Simulation summary

compound	space group	theory	result
Mg4SSe3	R3m	RPBE	unit-cell volume (hexagonal axes, 24 atoms) 655.8 Å³
ZnPbO2	P4mm	rev-vdW-DF2	unit-cell volume (Z = 3) 212.9 Å³
C6H6N4O	P21/c	r²SCAN+rVV10	cell volume (68 atoms) 678.6 Å³
In6NiCuPd8	I4/mmm	SevenNet-l3i5 (machine-learned potential)	cell volume (32 atoms) 544.5 Å³
Ir3Sn6RhS6	R-3	r²SCAN	volume of the unit cell (hexagonal axes, Z = 6) 2011 Å³
FeCo2Ge	Fm-3m	LDA	cell volume V 173.6 Å³; number of formula units Z 4
cubic ZrBaO3	-	LDA	unit cell volume 72.04 Å³; number of formula units Z 1; volume per atom 14.41 Å³
Ru3Zn	P-6m2	PET-OMat-S (machine-learned potential)	conventional cell volume 55.74 Å³; number of formula units Z 1; volume per atom 13.93 Å³
V6O13	Fmmm	r²SCAN	unit cell volume 859.6 Å³; number of atoms in the cell 76
AlGa3NAs3	Pm	HSE06	volume of the conventional unit cell (Z = 1) 153.9 Å³
In2AsSb	P-4m2	PBE	volume of the unit cell 132.8 Å³; number of atoms in the cell 4
ordered In0.5Ga0.5F3	Pn-3	r²SCAN	volume of the unit cell (32 atoms) 445.1 Å³